Calculated properties

At the DFT (PBE) level, SnSe2 (space group P6222) shows a unit cell volume (9 atoms) of 386.9 Å³. According to PBE+D3(BJ), ScVAs2Cl2 (space group Pm) has a volume of the unit cell of 127.6 Å³ and a number of atoms in the cell of 6. At the hybrid DFT (HSE06) level, the Ag-Cu compound AgCu (space group Pm$\bar{3}$m, no. 221) shows a volume of the unit cell of 29.76 Å³ and a number of formula units Z of 1. At the DFT (r2SCAN) level, the Ca-Y-Au compound CaYAu$_{2}$ (space group Amm2, no. 38) shows a volume of the unit cell (Z = 2) of 194.0 Å³. According to PBEsol+U, sodium iodate (space group Pm$\bar{3}$m, no. 221) has a unit-cell volume (5 atoms) of 69.35 Å³ and a volume per atom of 13.87 Å³. At the DFT (PBEsol) level, Br$_{3}$ClK$_{2}$Pd (space group Amm2, no. 38) shows a cell volume V (Z = 2) of 445.4 Å³. According to r2SCAN+D3(BJ), C$_{26}$H$_{20}$N$_{2}$O$_{4}$Se$_{4}$ (space group C2/c, no. 15) has a volume of the conventional unit cell (Z = 4) of 2483 Å³. At the PET-OMat-S (machine-learned potential) level, CdMg$_{3}$O$_{4}$ (cadmium magnesium oxide) (space group Pm, no. 6) shows a cell volume of 106.8 Å³ and a number of formula units Z of 1. According to DFT (PBE), SrCeNiO$_{4}$ (strontium cerium nickel oxide) (space group I4mm, no. 107) has a unit cell volume of 183.6 Å³ and a number of formula units Z of 2. According to hybrid DFT (HSE06), In3N2As (space group P3m1) has a volume of the conventional unit cell of 228.9 Å³ and a number of atoms in the cell of 12. At the r2SCAN+rVV10 level, Ru2ZrSi (space group Fm-3m) shows a unit-cell volume of 233.9 Å³ and a number of formula units Z of 4. At the DFT (r2SCAN) level, the Y-Rh-Pd-Ga compound Y$_{2}$RhPdGa$_{4}$ (space group Amm2, no. 38) shows a unit-cell volume of 291.2 Å³, a number of atoms in the cell of 16 and a volume per atom of 18.20 Å³.